DFT results

cubic La6Si2ON (space group Fm-3m, #225) | r²SCAN | lanthanum 5d occupation number per atom: 1.9 | occupied La 5d band center relative to the Fermi level: -2.07 eV | lanthanum 4f occupation number per atom: 0.2 | occupied La 4f band center relative to the Fermi level: -2.10 eV | silicon 3p occupation number per atom: 3.0 | occupied Si 3p band center relative to the Fermi level: -2.00 eV